Ca2BiIrO8 (space group Cmmm) / r²SCAN / E<sub>f</sub> -1.59 eV atom⁻¹